| Formula | Space group | Method | Result |
|---|---|---|---|
| Bi1 O12 Pb3 V3 | Cc | r2SCAN+D4 | volume of the conventional unit cell 1256 Å³; number of atoms in the cell 76 |
| Ni3 Si5 Tb2 | Ibam | r2SCAN | volume of the conventional unit cell 596.0 Å³; number of formula units Z 4 |
| Hf1 O1 Y3 | Pm-3m | LDA | volume of the unit cell (5 atoms) 104.2 Å³ |
| Ge9 Si7 | P3m1 | PBEsol | cell volume 342.9 Å³; number of formula units Z 1 |